Computed values

triclinic C11H11FN2OS (P-1) / r2SCAN+rVV10 / C 2p orbital occupancy per atom 2.7 / DOS-weighted average of E − E_VBM over occupied C 2p states -5.35 eV / H 1s orbital occupancy per atom 0.7 / DOS-weighted average of E − E_VBM over occupied H 1s states -5.87 eV / O 2p orbital occupancy per atom 4.6 / DOS-weighted average of E − E_VBM over occupied O 2p states -3.57 eV
orthorhombic BaGa2Ge2 (Cmcm) / r²SCAN / Ge 4s orbital occupancy per atom 1.4 / occupied Ge 4s band centre relative to EF -8.83 eV / Ge 4p orbital occupancy per atom 3.0 / occupied Ge 4p band centre relative to EF -3.30 eV
monoclinic Sr2Ag3Sn2 (C2/m) / r²SCAN / Ag 4d orbital occupancy per atom 9.9 / occupied Ag 4d band centre relative to EF -4.89 eV / Sn 5s orbital occupancy per atom 1.7 / occupied Sn 5s band centre relative to EF -7.18 eV / Sn 5p orbital occupancy per atom 3.6 / occupied Sn 5p band centre relative to EF -2.07 eV
monoclinic AgNb(PO4)2 (C2/m) / r²SCAN / O 2p orbital occupancy per atom 5.0 / DOS-weighted average of E − E_VBM over occupied O 2p states -4.21 eV
orthorhombic Ca2PdP3 (Fmmm) / r²SCAN / Pd 4d orbital occupancy per atom 9.4 / occupied Pd 4d band centre relative to EF -3.76 eV / P 3p orbital occupancy per atom 4.0 / occupied P 3p band centre relative to EF -3.79 eV
trigonal SrRhV2O8 (P-3m1) / r²SCAN / Rh 4d orbital occupancy per atom 6.8 / occupied Rh 4d band centre relative to EF -3.48 eV / V 3d orbital occupancy per atom 3.0 / occupied V 3d band centre relative to EF -3.79 eV / O 2p orbital occupancy per atom 4.8 / occupied O 2p band centre relative to EF -3.05 eV
MnH2Se2O8 (P21/c) / r2SCAN+U / Mn 3d orbital occupancy per atom 5.1 / DOS-weighted average of E − E_VBM over occupied Mn 3d states -1.83 eV / H 1s orbital occupancy per atom 0.3 / DOS-weighted average of E − E_VBM over occupied H 1s states -8.36 eV / Se 4p orbital occupancy per atom 1.4 / DOS-weighted average of E − E_VBM over occupied Se 4p states -6.76 eV
monoclinic Y6PtAs2Te3 (C2/m) / r2SCAN+rVV10 / Y 4d orbital occupancy per atom 2.0 / Pt 5d orbital occupancy per atom 9.0 / occupied Pt 5d band centre relative to EF -3.70 eV / As 4s orbital occupancy per atom 1.5 / occupied As 4s band centre relative to EF -11.22 eV / As 4p orbital occupancy per atom 4.0